BaGe3Te4 (Pm) by MACE-MPA-0 (machine-learned potential) => cell volume V 259.7 Å³, number of atoms in the cell 8
V2Pb15S3 (P-3m1) by PBEsol => cell volume V (Z = 1) 530.6 Å³